First-principles data

RbBaH3 (space group R-3) was studied in r2SCAN+rVV10, where its unit-cell volume (hexagonal axes) equals 764.1 Å³, its number of formula units Z equals 6 and its volume per atom equals 25.47 Å³.

Within HSE06, N6H24K3Mg7Ru2F27 (space group P-3, #147) is found to have a unit-cell volume (Z = 1) of 610.0 Å³.

Within r²SCAN, SnTh2O5 (space group P4/nmm, #129) is found to have a unit-cell volume of 499.5 Å³ and a number of atoms in the cell of 32.

filled skutterudite Ru4NdP12 was studied in r²SCAN, where its unit cell volume (Z = 2) equals 526.0 Å³ and its volume per atom equals 15.47 Å³.

Fe16Ta6Ge7 (space group Fm-3m, #225) was studied in r²SCAN, where its cell volume V (116 atoms) equals 1543 Å³.

NbHfTa2C2 (space group P-1, #2) was studied in r²SCAN, where its unit cell volume (12 atoms) equals 173.2 Å³.

Within PET-OMAD-S (machine-learned potential), β-molybdenum digermanide (space group I4/mmm, #139) is found to have a unit cell volume (Z = 2) of 88.82 Å³.

Within r²SCAN, Ag3Zn (space group Pm-3m, #221) is found to have a unit cell volume of 65.97 Å³ and a number of atoms in the cell of 4.

L12 AgPt3 (space group Pm-3m, #221) was studied in HSEsol, where its unit cell volume equals 60.40 Å³ and its number of atoms in the cell equals 4.

Li2PbGeS4 (space group I-42m) was studied in r²SCAN, where its unit-cell volume (Z = 2) equals 334.9 Å³ and its volume per atom equals 20.93 Å³.

ZnAl4Sb4S (space group R3m) was studied in PBEsol, where its cell volume (hexagonal axes) equals 820.1 Å³ and its number of atoms in the cell equals 30.

Within r²SCAN, MgCd2WO6 (space group R3) is found to have a conventional cell volume (hexagonal axes) of 347.9 Å³, a number of formula units Z of 3 and a volume per atom of 11.60 Å³.